Simulation summary

Formula  Functional  Remark  Result
non-crystalline Si₀.₉₁Zr₀.₀₉O₀.₈N₀.₈  r2SCAN+rVV10  a learned potential made the glass; this method failed its lab check; its conductivities tend to be low  Allen-Feldman thermal conductivity (100 K) 0.415 W/(m K); Allen-Feldman thermal conductivity (150 K) 0.629 W/(m K); Allen-Feldman thermal conductivity (200 K) 0.790 W/(m K); Allen-Feldman thermal conductivity (250 K) 0.913 W/(m K); Allen-Feldman thermal conductivity (400 K) 1.14 W/(m K); Allen-Feldman thermal conductivity (500 K) 1.22 W/(m K)
non-crystalline GeO₂–TeO₂ (46 mol% GeO₂, 54 mol% TeO₂)  r2SCAN+rVV10  a learned potential made the glass; this method failed its lab check; its conductivities tend to be low  Allen-Feldman thermal conductivity (600 K) 0.583 W/(m K)
non-crystalline As₃₂Te₄₂Se₂₆ (at.%)  r2SCAN+rVV10  a learned potential made the glass; this method failed its lab check; its conductivities tend to be low  Allen-Feldman thermal conductivity (100 K) 0.123 W/(m K); Allen-Feldman thermal conductivity (150 K) 0.128 W/(m K); Allen-Feldman thermal conductivity (200 K) 0.129 W/(m K); Allen-Feldman thermal conductivity (250 K) 0.130 W/(m K); Allen-Feldman thermal conductivity (400 K) 0.131 W/(m K); Allen-Feldman thermal conductivity (500 K) 0.132 W/(m K)
non-crystalline (Nb₂O₅)₀.₂₂₂(Al₂O₃)₀.₀₄₄(TeO₂)₀.₇₃₄  r2SCAN+rVV10  a learned potential made the glass; this method failed its lab check; its conductivities tend to be low  Allen-Feldman thermal conductivity (600 K) 0.688 W/(m K)
non-crystalline Ge₅Sb₃₉Se₅₆ (at.%)  r2SCAN+rVV10  a learned potential made the glass; this method failed its lab check; its conductivities tend to be low  Allen-Feldman thermal conductivity (100 K) 0.148 W/(m K); Allen-Feldman thermal conductivity (150 K) 0.158 W/(m K); Allen-Feldman thermal conductivity (200 K) 0.162 W/(m K); Allen-Feldman thermal conductivity (250 K) 0.164 W/(m K); Allen-Feldman thermal conductivity (400 K) 0.166 W/(m K); Allen-Feldman thermal conductivity (500 K) 0.167 W/(m K)
amorphous Si55Y40B5 oxide  r2SCAN+rVV10  a learned potential made the glass; this method failed its lab check; its conductivities tend to be low  Allen-Feldman thermal conductivity (600 K) 0.830 W/(m K)
non-crystalline (GeO₂)₀.₅₂₄(Nb₂O₅)₀.₁₉(SiO₂)₀.₂₈₆  r2SCAN+rVV10  a learned potential made the glass; the cells have voids; this method failed its lab check; its conductivities tend to be low  Allen-Feldman thermal conductivity (100 K) 0.360 W/(m K); Allen-Feldman thermal conductivity (150 K) 0.460 W/(m K); Allen-Feldman thermal conductivity (200 K) 0.525 W/(m K); Allen-Feldman thermal conductivity (250 K) 0.571 W/(m K); Allen-Feldman thermal conductivity (400 K) 0.653 W/(m K); Allen-Feldman thermal conductivity (500 K) 0.682 W/(m K)
non-crystalline In₂O₃–SnO₂ (63.9 mol% In₂O₃, 36.1 mol% SnO₂)  r2SCAN+rVV10  a learned potential made the glass; this method failed its lab check; its conductivities tend to be low  Allen-Feldman thermal conductivity (600 K) 0.851 W/(m K)
amorphous Si0.93Al0.07O0.824N0.761  r2SCAN+rVV10  a learned potential made the glass; this method failed its lab check; its conductivities tend to be low  Allen-Feldman thermal conductivity (100 K) 0.446 W/(m K); Allen-Feldman thermal conductivity (150 K) 0.690 W/(m K); Allen-Feldman thermal conductivity (200 K) 0.874 W/(m K); Allen-Feldman thermal conductivity (250 K) 1.01 W/(m K); Allen-Feldman thermal conductivity (400 K) 1.26 W/(m K); Allen-Feldman thermal conductivity (500 K) 1.35 W/(m K)
non-crystalline (Ta₂O₅)₀.₄₆₂(BaO)₀.₃₀₈(La₂O₃)₀.₀₇₇(SiO₂)₀.₁₅₄  r2SCAN+rVV10  a learned potential made the glass; this method failed its lab check; its conductivities tend to be low  Allen-Feldman thermal conductivity (600 K) 0.656 W/(m K)
non-crystalline HfO₂-ZrO₂ (molar ratio 95:5)  r2SCAN+rVV10  a learned potential made the glass; this method failed its lab check; its conductivities tend to be low  Allen-Feldman thermal conductivity (100 K) 0.423 W/(m K); Allen-Feldman thermal conductivity (150 K) 0.587 W/(m K); Allen-Feldman thermal conductivity (200 K) 0.714 W/(m K); Allen-Feldman thermal conductivity (250 K) 0.808 W/(m K); Allen-Feldman thermal conductivity (400 K) 0.959 W/(m K); Allen-Feldman thermal conductivity (500 K) 1.01 W/(m K)
non-crystalline Ge₂₈As₂₉Te₂₃Se₂₀ (at.%)  r2SCAN+rVV10  a learned potential made the glass; this method failed its lab check; its conductivities tend to be low  Allen-Feldman thermal conductivity (100 K) 0.136 W/(m K); Allen-Feldman thermal conductivity (150 K) 0.143 W/(m K); Allen-Feldman thermal conductivity (200 K) 0.147 W/(m K); Allen-Feldman thermal conductivity (250 K) 0.148 W/(m K); Allen-Feldman thermal conductivity (400 K) 0.150 W/(m K); Allen-Feldman thermal conductivity (500 K) 0.150 W/(m K)
non-crystalline HfO₂–SiO₂–TiO₂ (64 mol% HfO₂, 30 mol% SiO₂, 6 mol% TiO₂)  r2SCAN+rVV10  a learned potential made the glass; this method failed its lab check; its conductivities tend to be low  Allen-Feldman thermal conductivity (600 K) 0.796 W/(m K)
amorphous Si59Mg41 oxide  r2SCAN+rVV10  a learned potential made the glass; this method failed its lab check; its conductivities tend to be low  Allen-Feldman thermal conductivity (600 K) 1.21 W/(m K)
amorphous Sb8Se92  r2SCAN+rVV10  a learned potential made the glass; this method failed its lab check; its conductivities tend to be low  Allen-Feldman thermal conductivity (600 K) 0.131 W/(m K)
amorphous La35Sc26Ti23Zr16 oxide  r2SCAN+rVV10  a learned potential made the glass; this method failed its lab check; its conductivities tend to be low  Allen-Feldman thermal conductivity (100 K) 0.419 W/(m K); Allen-Feldman thermal conductivity (150 K) 0.592 W/(m K); Allen-Feldman thermal conductivity (200 K) 0.717 W/(m K); Allen-Feldman thermal conductivity (250 K) 0.804 W/(m K); Allen-Feldman thermal conductivity (400 K) 0.939 W/(m K); Allen-Feldman thermal conductivity (500 K) 0.980 W/(m K)
non-crystalline (Bi₂O₃)₀.₃₇₉(PbO)₀.₆₂₁  r2SCAN+rVV10  a learned potential made the glass; the cells have voids; this method failed its lab check; its conductivities tend to be low  Allen-Feldman thermal conductivity (100 K) 0.210 W/(m K); Allen-Feldman thermal conductivity (150 K) 0.269 W/(m K); Allen-Feldman thermal conductivity (200 K) 0.311 W/(m K); Allen-Feldman thermal conductivity (250 K) 0.339 W/(m K); Allen-Feldman thermal conductivity (400 K) 0.382 W/(m K); Allen-Feldman thermal conductivity (500 K) 0.394 W/(m K)
non-crystalline P₁₀Se₇₇S₁₃ (at.%)  r2SCAN+rVV10  a learned potential made the glass; this method failed its lab check; its conductivities tend to be low  Allen-Feldman thermal conductivity (600 K) 0.126 W/(m K)
amorphous Hf62La38 oxide  r2SCAN+rVV10  a learned potential made the glass; this method failed its lab check; its conductivities tend to be low  Allen-Feldman thermal conductivity (100 K) 0.418 W/(m K); Allen-Feldman thermal conductivity (150 K) 0.559 W/(m K); Allen-Feldman thermal conductivity (200 K) 0.661 W/(m K); Allen-Feldman thermal conductivity (250 K) 0.732 W/(m K); Allen-Feldman thermal conductivity (400 K) 0.841 W/(m K); Allen-Feldman thermal conductivity (500 K) 0.874 W/(m K)
non-crystalline In₂O₃-Ga₂O₃ (molar ratio 61:39)  r2SCAN+rVV10  a learned potential made the glass; this method failed its lab check; its conductivities tend to be low  Allen-Feldman thermal conductivity (600 K) 0.905 W/(m K)
non-crystalline (HfO₂)₀.₅₅₉(SiO₂)₀.₃₂₄(La₂O₃)₀.₁₁₇  r2SCAN+rVV10  a learned potential made the glass; this method failed its lab check; its conductivities tend to be low  Allen-Feldman thermal conductivity (100 K) 0.350 W/(m K); Allen-Feldman thermal conductivity (150 K) 0.470 W/(m K); Allen-Feldman thermal conductivity (200 K) 0.558 W/(m K); Allen-Feldman thermal conductivity (250 K) 0.622 W/(m K); Allen-Feldman thermal conductivity (400 K) 0.727 W/(m K); Allen-Feldman thermal conductivity (500 K) 0.761 W/(m K)
non-crystalline SiO₂–TiO₂ (95 mol% SiO₂, 5 mol% TiO₂)  r2SCAN+rVV10  a learned potential made the glass; the cells have voids; this method failed its lab check; its conductivities tend to be low  Allen-Feldman thermal conductivity (600 K) 1.13 W/(m K)
non-crystalline (HfO₂)₀.₈₄₄(Nb₂O₅)₀.₀₉₈(La₂O₃)₀.₀₅₈  r2SCAN+rVV10  a learned potential made the glass; this method failed its lab check; its conductivities tend to be low  Allen-Feldman thermal conductivity (600 K) 0.947 W/(m K)
non-crystalline H₁₀Si₉₀ (mass density 2.382 g cm⁻³)  r2SCAN+rVV10  a learned potential made the glass; this method failed its lab check; its conductivities tend to be low  Allen-Feldman thermal conductivity (100 K) 0.432 W/(m K); Allen-Feldman thermal conductivity (150 K) 0.562 W/(m K); Allen-Feldman thermal conductivity (200 K) 0.637 W/(m K); Allen-Feldman thermal conductivity (250 K) 0.683 W/(m K); Allen-Feldman thermal conductivity (400 K) 0.743 W/(m K); Allen-Feldman thermal conductivity (500 K) 0.759 W/(m K)
non-crystalline Si₀.₇₅Zr₀.₂₅ON₀.₆₇  r2SCAN+rVV10  a learned potential made the glass; this method failed its lab check; its conductivities tend to be low  Allen-Feldman thermal conductivity (600 K) 1.10 W/(m K)
non-crystalline Ge₃₀P₁₀Te₁₈Se₄₂ (at.%)  r2SCAN+rVV10  a learned potential made the glass; this method failed its lab check; its conductivities tend to be low  Allen-Feldman thermal conductivity (600 K) 0.150 W/(m K)
amorphous Al55Si29Na16 oxide  r2SCAN+rVV10  a learned potential made the glass; this method failed its lab check; its conductivities tend to be low  Allen-Feldman thermal conductivity (600 K) 1.21 W/(m K)
non-crystalline Si₉₅N₅ (mass density 2.368 g cm⁻³)  r2SCAN+rVV10  a learned potential made the glass; this method failed its lab check; its conductivities tend to be low  Allen-Feldman thermal conductivity (600 K) 0.841 W/(m K)
non-crystalline Ge₃₃S₆₇ (at.%)  r2SCAN+rVV10  a learned potential made the glass; this method failed its lab check; its conductivities tend to be low  Allen-Feldman thermal conductivity (100 K) 0.172 W/(m K); Allen-Feldman thermal conductivity (150 K) 0.196 W/(m K); Allen-Feldman thermal conductivity (200 K) 0.209 W/(m K); Allen-Feldman thermal conductivity (250 K) 0.217 W/(m K); Allen-Feldman thermal conductivity (400 K) 0.228 W/(m K); Allen-Feldman thermal conductivity (500 K) 0.231 W/(m K)
non-crystalline (SiO₂)₀.₈₉(CaO)₀.₁₁  r2SCAN+rVV10  a learned potential made the glass; this method failed its lab check; its conductivities tend to be low  Allen-Feldman thermal conductivity (100 K) 0.462 W/(m K); Allen-Feldman thermal conductivity (150 K) 0.640 W/(m K); Allen-Feldman thermal conductivity (200 K) 0.763 W/(m K); Allen-Feldman thermal conductivity (250 K) 0.852 W/(m K); Allen-Feldman thermal conductivity (400 K) 1.01 W/(m K); Allen-Feldman thermal conductivity (500 K) 1.07 W/(m K)